monoclinic SnSi$_{4}$O$_{9}$ (C2), at a pressure of 4.5 GPa by GW (G0W0@r2SCAN) => calculated E$_{g}$^dir 5.420 eV
monoclinic BaAgAuGeSe$_{4}$ (C2) by r2SCAN+rVV10 and r2SCAN => average electronic dielectric constant 7.46
trigonal CaZn$_{7}$O$_{8}$ (P3m1), electrons in the conduction band by HSE06 + spin-orbit coupling => S (900 K, doping 1e+18 cm⁻³) -471 uV/K, S (900 K, doping 1e+19 cm⁻³) -277 uV/K, S (900 K, doping 1e+20 cm⁻³) -110 uV/K
orthorhombic Hf$_{3}$MnN(110) (Cmcm), 12.4 Å thick film by PBEsol+DMFT => maximum long-time d-shell magnetic moment in the paramagnetic phase 3.561 μB, max. d-shell μ$_{inst}$ 3.686 μB